Calculated properties

orthorhombic Y6NiIr5 (Cmmm, #65)
functional: DFT (r2SCAN)
net moment: 0.77 μB/formula unit

matlockite-type NdOCl
functional: r2SCAN0
remark: 4f moments left out
net moment: 0.00 μB/formula unit

hexagonal Rb2VGe3O9 (P63/m, #176)
functional: PBE+U
net moment: 0.00 μB/formula unit

AgV3O8 (C2/m)
functional: DFT (r2SCAN)
net moment: 0.00 μB/formula unit

BaPbV2Se6 (P-6m2)
functional: PW91
remark: another spin order may be lower
net moment: 1.69 μB/formula unit

BaSrAuBi (F-43m)
functional: DFT (r2SCAN)
net moment: 0.00 μB/formula unit

rock-salt LuS (Fm-3m)
functional: DFT (r2SCAN)
net moment: 0.00 μB/formula unit

orthorhombic ScFeO3 (Amm2, #38)
functional: optB88-vdW
remark: not the ground state
net moment: 4.10 μB/formula unit